{"compound": "Ca2NiPt3", "space_group": "R-3m", "method": "r²SCAN", "unit cell volume (hexagonal axes, Z = 3) [Å³]": 318.2}